Computed values

We ran HSE06 with spin–orbit coupling on the junction between In0.0625Al0.25Ga0.6875N and GaN on GaN(10−10) (remark: this method failed a lab check: barrier for holes) and found that its valence band offset of In0.0625Al0.25Ga0.6875N with respect to GaN is -0.143 eV. We ran PBEsol on SnSi4O9 (C2) and found that its directionally averaged hole effective mass (harmonic mean) is 2.833 m_e. When Sc4Rh7Ge6 (Im-3m) is calculated with r²SCAN, the CIE 1976 lightness is 78, the colour parameter a* is 1, the CIELAB b* is 2 and the C* value in CIELAB color space is 2. When a P dopant on an O site in a-GeO (atomic ratio Ge:O = 33.3:66.7) is calculated with HSE06 (remark: this method missed its lab check; a learned potential made the glass; often inside a band), the σ[ε_vert(0→-1) − E_VBM] over sites is 0.26 eV. When C15H14BrNO (P-1) is calculated with r²SCAN+rVV10 shifted to the HSE06 gap, the E_onset (direct absorption, α = 1/μm) is 4.62 eV, the theoretical energy difference ΔE (absorption onset minus band gap) is 0.15 eV, the E_onset (direct absorption, α = 10/μm) is 4.68 eV, the optical absorption coefficient for vertical transitions at a wavelength of 589 nm is 0.00 per μm and the ideal solar conversion efficiency of a 0.5 micron thick PV cell without phonon-assisted absorption is 0.0 %. We ran r²SCAN on C24H32N2O4 (P-1) and found that its non-SOC r2SCAN band gap is 1.10 eV. When Li in an interstitial position in Bi2(SeO3)3 (bismuth selenite) (P2_1/c) is calculated with r²SCAN with HSE06 band edges (remark: further charges may be stable), the ZPL energy for hole capture by the 0 charge state is 3.21 eV, the Franck-Condon shift dFC for capture of a hole by a center of charge 0 is 2.00 eV, the avg. phonon energy (h⁺ capture at q = 0) is 37 meV, the Huang–Rhys factor (lower bound) for hole capture in the 0 charge state is 53.8, the classical barrier for nonradiative hole capture in charge state 0 is 0.18 eV and the peak emission energy Eem for hole capture at charge 0 (if radiative) is 1.21 eV. We ran r²SCAN+U on CaTi2O4 (I4_1/a) and found that its electron band mass is 2.40 m_e.